r²SCAN+U+rVV10 gives Cu2VBr6 [C2/c] a volume of 26.2 A^3/atom.